r2SCAN run on CsHg3F9 (P6/mmm) finished: CIELAB lightness L* = 50, a* value = 12, CIELAB b* (+ yellow, − blue) = 34, chroma (C*ab) = 36
r2SCAN run on HfNi4Rh (F-43m) finished: CIELAB lightness L* = 82, a* value = -2, CIELAB b* (+ yellow, − blue) = 3, chroma (C*ab) = 3
r2SCAN run on Zr2Cu2Al3 (Cmcm) finished: CIELAB lightness L* = 75, a* value = 2, CIELAB b* (+ yellow, − blue) = 2, chroma (C*ab) = 3
r2SCAN run on Ba4Ag2N (I4/mmm) finished: CIELAB lightness L* = 62, a* value = 12, CIELAB b* (+ yellow, − blue) = -9, chroma (C*ab) = 15
r2SCAN run on YZr2Pt9 (P4/mmm) finished: CIELAB lightness L* = 80, a* value = 3, CIELAB b* (+ yellow, − blue) = -4, chroma (C*ab) = 5
r2SCAN run on MnFe2Ir (P4/mmm) finished: CIELAB lightness L* = 85, a* value = 0.00, CIELAB b* (+ yellow, − blue) = 0.00, chroma (C*ab) = 1
r2SCAN run on ZrCu4In (F-43m) finished: CIELAB lightness L* = 86, a* value = -1, CIELAB b* (+ yellow, − blue) = 10, chroma (C*ab) = 10
r2SCAN run on Sc3CuGa2 (P-3m1) finished: CIELAB lightness L* = 76, a* value = 1, CIELAB b* (+ yellow, − blue) = 2, chroma (C*ab) = 2